Crystal; Space group; Method; Unit-cell volume (Z = 4) [Å³]
Li2PdGa; No. 216; r2SCAN; 222.1